DFT results

When HfTi2AuN (space group P4/mmm) is calculated with r2SCAN, the magnitude of the Ti spin magnetic moment with spin-orbit coupling is 0.39 μB. When V2WMn3 (space group #123) is calculated with r2SCAN, the magnitude of the V spin magnetic moment with spin-orbit coupling is 1.86 μB, the magnitude of the W spin magnetic moment with spin-orbit coupling is 0.59 μB and the spin contribution to the total magnetic moment with SOC is 2.11 μB per formula unit. We ran r2SCAN on V2Pd9Pt (space group #123) and found that its magnitude of the V spin magnetic moment with spin-orbit coupling is 1.64 μB. We ran r2SCAN+rVV10 on Cs3Sc2NpSe6 (space group C2/m) and found that its magnitude of the Np spin magnetic moment with spin-orbit coupling is 3.55 μB. We ran r2SCAN on Hf4FeN2 (space group #63) and found that its magnitude of the Fe spin magnetic moment with spin-orbit coupling is 1.34 μB. When Rb2SrMnI6 (space group #148) is calculated with r2SCAN+U+rVV10, the magnitude of the Mn spin magnetic moment with spin-orbit coupling is 4.63 μB. When PaPuO4 (space group #166) is calculated with r2SCAN+U, the magnitude of the Pu spin magnetic moment with spin-orbit coupling is 4.27 μB. When HgIn2PaBr6 (space group #5) is calculated with r2SCAN+rVV10, the magnitude of the Pa spin magnetic moment with spin-orbit coupling is 0.88 μB and the spin contribution to the total magnetic moment with SOC is 0.93 μB per formula unit. We ran r2SCAN on MnRhIrGa (space group F-43m) and found that its magnitude of the Mn spin magnetic moment with spin-orbit coupling is 3.81 μB and its magnitude of the Rh spin magnetic moment with spin-orbit coupling is 0.19 μB. We ran r2SCAN+rVV10 on BaEuHgTe3 (space group #63) and found that its magnitude of the Eu spin magnetic moment with spin-orbit coupling is 6.83 μB. When Rb2BaU2S7 (space group #139) is calculated with r2SCAN+rVV10, the magnitude of the U spin magnetic moment with spin-orbit coupling is 1.05 μB. We ran r2SCAN+rVV10 on Rb2Pu2Br7 (space group Cmmm) and found that its magnitude of the Pu spin magnetic moment with spin-orbit coupling is 5.08 μB and its spin contribution to the total magnetic moment with SOC is 10.73 μB per formula unit. We ran r2SCAN+rVV10 on Rb3Ac2USe6 (space group #12) and found that its magnitude of the U spin magnetic moment with spin-orbit coupling is 2.63 μB and its spin contribution to the total magnetic moment with SOC is 2.89 μB per formula unit. When Cu3(TeO3)2Cl2 (space group #12) is calculated with r2SCAN+rVV10, the magnitude of the Cu spin magnetic moment with spin-orbit coupling is 0.62 μB. When TlAgPuBr6 (space group #163) is calculated with r2SCAN+U, the magnitude of the Pu spin magnetic moment with spin-orbit coupling is 3.86 μB and the spin contribution to the total magnetic moment with SOC is 3.86 μB per formula unit. When Pu4Cl5F4 (space group #87) is calculated with r2SCAN, the magnitude of the Pu spin magnetic moment with spin-orbit coupling is 4.81 μB and the spin contribution to the total magnetic moment with SOC is 22.45 μB per formula unit.